Calculated properties

[MACE-MPA-0 (machine-learned potential)] TaNbFe₄Ga₂ [R3̄m]: cell volume V (hexagonal axes) = 317.0 Å³, number of atoms in the cell = 24
[PBE] hcp iridium [P6₃/mmc]: cell volume V = 29.17 Å³, number of atoms in the cell = 2, volume per atom = 14.58 Å³
[r2SCAN] ScPdP [Pnma]: cell volume V = 189.3 Å³, number of atoms in the cell = 12
[LDA] HfTiTaN₃ [P3m1]: cell volume V = 61.08 Å³, number of formula units Z = 1
[optB88-vdW] NbRu₂RhAl₂ [P4mm]: cell volume V = 86.56 Å³, number of atoms in the cell = 6
[r2SCAN0] Cs2KLaCl6 [R-3]: cell volume V (hexagonal axes, Z = 3) = 1111 Å³
[revPBE] B2 TiRu [Pm-3m]: cell volume V (2 atoms) = 29.82 Å³
[vdW-DF3-opt1] Cd2Zn4S5Se [R3m]: cell volume V (hexagonal axes, Z = 3) = 779.6 Å³
[PBEsol] RuNi3Si4 [R3]: cell volume V (hexagonal axes) = 276.3 Å³, number of atoms in the cell = 24
[PBEsol] aluminum vanadate (AlVO₄) [Cmcm]: cell volume V = 260.3 Å³, number of formula units Z = 4
[PBEsol] TiMo3 [P4/mmm]: cell volume V = 61.05 Å³, number of atoms in the cell = 4
[r2SCAN+U] YbCrTeO₆ [P2₁2₁2]: cell volume V = 211.5 Å³, number of formula units Z = 2
[OFR2] TaW [Cmme]: cell volume V (8 atoms) = 133.2 Å³
[PBEsol] Sc₈AsPBi₆ [Immm]: cell volume V (32 atoms) = 777.6 Å³
[SevenNet-l3i5 (machine-learned potential)] YRuPO [P4/nmm]: cell volume V = 128.4 Å³, number of atoms in the cell = 8
[PBE] LaSc₂N₃ [P3̄m1]: cell volume V (Z = 1) = 82.07 Å³
[optPBE-vdW] MoTa2V3C3 [P3m1]: cell volume V = 111.1 Å³, number of formula units Z = 1
[PBEsol] Lu2O3 [R-3c]: cell volume V (hexagonal axes, 30 atoms) = 405.1 Å³
[r2SCAN] SrSn(PO4)2 [C2/m]: cell volume V = 319.7 Å³, number of atoms in the cell = 24
[r2SCAN] Na₂ZnCl₂F₂ [C2/m]: cell volume V = 239.3 Å³, number of atoms in the cell = 14, volume per atom = 17.09 Å³
[r2SCAN+U] MnWO4 [P21/c]: cell volume V (12 atoms) = 139.9 Å³
[r2SCAN+SOC] Mg₂Rh [C2/c]: cell volume V (Z = 4) = 196.5 Å³
[PBE] potassium iodide (KI) [Fm3̄m]: cell volume V (Z = 4) = 369.6 Å³
[PBE] NbIr₃ [Pm3̄m]: cell volume V = 60.29 Å³, number of atoms in the cell = 4